compound	functional	harmonic average of the effective mass of holes over crystal directions [m0]
zincblende BP	PBEsol+D3(BJ)	0.277